When the (0 0 1) surface plane of simmonsite (Na<sub>2</sub>LiAlF<sub>6</sub>) (terminated by a half-occupied layer of Na over F, from the bulk band edges) is calculated with HSE06 hybrid DFT, the VBM depth below vacuum is 9.11 eV.
We ran HSE06 hybrid DFT on the (0 0 1) surface plane of LaCuMgSe<sub>3</sub> in P2<sub>1</sub>/m (terminated by Se over MgSe, from the bulk band edges) and found that its VBM depth below vacuum is 5.58 eV.
We ran HSE06 hybrid DFT on the N<sub>O</sub> defect (site 2 of 2) in a sheet of molybdenum(VI) dichloride dioxide (substitution level 1/8) and found that its VBM depth below vacuum is 8.71 eV.
When the (1 1 0) surface plane of In<sub>2</sub>AsP in I-42d (terminated by In<sub>2</sub>AsP over In<sub>2</sub>AsP, from the bulk band edges) is calculated with r2SCAN+rVV10, the VBM depth below vacuum is 5.24 eV.
When the (1 1 0) surface plane of CdSb<sub>2</sub> in Pna2<sub>1</sub> (terminated by Cd over CdSb<sub>2</sub>, from the bulk band edges) is calculated with r2SCAN+rVV10, the VBM depth below vacuum is 4.62 eV.
We ran HSE06 hybrid DFT on the (10-12) surface of CdZnSeS in P3m1 (ending in half a plane of S over Zn, from the bulk band edges) and found that its VBM depth below vacuum is 7.00 eV.
We ran HSE06 hybrid DFT on the (102) surface of Ag2AlBSe4 in I-4 (ending in 2 Se over Ag2AlBSe, from the bulk band edges) and found that its VBM depth below vacuum is 6.20 eV.
We ran r2SCAN meta-GGA on the (1 0 0) surface plane of caesium chromate in Pnma (terminated by Cs over O, from the bulk band edges) and found that its VBM depth below vacuum is 5.74 eV.
We ran r2SCAN meta-GGA on the (0 0 1) surface plane of sodium hydrogen selenate in P2<sub>1</sub>/c (terminated by Na over O, from the bulk band edges) and found that its VBM depth below vacuum is 7.05 eV.
We ran r2SCAN meta-GGA on the (0 1 0) surface plane of Ag<sub>2</sub>HgSiSeTe<sub>3</sub> in Cm (8.8 Å thick film) and found that its VBM depth below vacuum is 5.55 eV.
We ran r2SCAN meta-GGA on the (20-1) surface of Bi2RuO6 in C2/m (ending in O over O, O and RuO, from the bulk band edges) and found that its VBM depth below vacuum is 5.96 eV.
When the (1 0 0) surface plane of cubic rubidium cadmium trifluoride (terminated by CdF<sub>2</sub> over RbF, from the bulk band edges) is calculated with r2SCAN meta-GGA, the VBM depth below vacuum is 6.57 eV.